First-principles data

Task: estimate the G0W0 with spin-orbit coupling result for Zn(NH3)CN2 in Pna2_1.
Answer: calculated VBM–CBM gap 5.53 eV

Task: estimate the r2SCAN+U result for GdW2O7(OH) in Pc (remark: the magnetic order is undecided).
Answer: net magnetic moment μ 0.58 Bohr magnetons per atom

Q: What does mBJ give for KGe in C2/c?
A: The calculated Eg^dir − Eg (mBJ) is 0.07 eV.

Q: What does r2SCAN give for FeBaIO6 in P312?
A: The E_form is -1.48 eV per atom.